DFT results

Task: estimate the SevenNet-0 (machine-learned potential) result for LaBiRuAlO6 (R3).
Answer: volume 12 A^3/atom

Q: What does r²SCAN+DMFT at 600 K with a fixed double counting give for zirconium manganese telluride (Zr6MnTe2) (P-62m) (double counting: fixed, bands: r2scan, kelvin: 600)?
A: The proportion of states on the magnetic ions at the poorer edge of the DMFT band gap, defined as 0 if the gap is absent or set by a broad band is 0.00 %.

Task: estimate the MACE-MPA-0 (machine-learned potential) result for cesium rubidium yttrium oxide (CsRbY2O4) (P-6m2).
Answer: E_form -2.8 eV atom⁻¹

Q: What does r²SCAN+rVV10 give for monoclinic As2Te3(001) on top of γ-Li3PO4(100)?
A: The separation work is 0.252 J m⁻², the shortest nearest-neighbor distance across the interface is 2.90 Å and the interface dipole Δ is 0.212 eV.

Task: estimate the rev-vdW-DF2 result for Ti3Zr2SSe9 (P3m1).
Answer: density of states within about 0.4 eV of the Fermi energy 0.357 states/eV per atom

Task: estimate the r2SCAN result for CaZrTi2O7 (C2).
Answer: DOS effective mass m_d* of the conduction band 7.3 m_e, 300 K effective density of conduction-band states N_C 4.9e+20 cm⁻³, energy difference between the first and second conduction bands 0.05 eV, effective mass of holes 2.9 m_e, m_dh* 3.5 m_e and effective density of states for holes at T = 300 K 1.7e+20 cm⁻³

Q: What does r²SCAN and r²SCAN+rVV10 give for magnesium cadmium telluride (MgCd3Te4) (I-42m)?
A: The highest polar LO phonon frequency is 264 1/cm.

Task: estimate the r²SCAN+rVV10 result for nickel bismuth sulfide (Ni2BiS) (Pmma) (remark: elastically unstable).
Answer: C44 15.4 GPa, C55 -7.2 GPa and C66 41.9 GPa

Q: What does r²SCAN with HSE06 band edges give for AuNi on a-HfO2 (remark: a learned potential made the glass; doubtful)?
A: The p-type SBH is 3.263 eV.

Task: estimate the r2SCAN result for intermetallic Ni5AuZn6 (Cmmm).
Answer: CIELAB lightness L* 79, a* value -1, CIELAB b* 12 and C*_ab 12

Q: What does r2SCAN give for CuZnV2O7 (C2)?
A: The isochoric specific heat capacity (298 K) is 0.593 J g⁻¹ K⁻¹.

Q: What does HSE03 give for a (010) slab of nickel silicide (Ni5Si) (Pmmn) (10.9 Å film) (remark: doubtful: it includes the strain energy of another functional's geometry)?
A: The E_surf is 1.7 J m⁻².

Q: What does r²SCAN+rVV10 give for La6GeP2S3 (C2/m)?
A: The zz component of the P electric-field-gradient tensor in its principal axis system is 0.62 ×10²¹ V/m² and the P quadrupolar asymmetry parameter η_Q is 0.42.

Q: What does HSE06 give for the Sr_Ag defect in silver copper gallium oxide (AgCuGa2O4) (P-6m2)?
A: The (1+/0) defect level above the top of the valence band is 1.58 eV and the (1+/0) defect level below the bottom of the conduction band is 0.06 eV.

Task: estimate the r2SCAN result for intermetallic Y2Ru3Al (R-3m).
Answer: E_form -0.5 eV atom⁻¹

Q: What does r2SCAN give for Cd2ZnS3 (Imm2) (at 300 K)?
A: The cubic force at classical thermal amplitudes (% of harmonic) is 22, the 4ph percentage of the scattering rate of heat-carrying modes is 25 and the off-diagonal contribution to lattice thermal conductivity in percent is 1.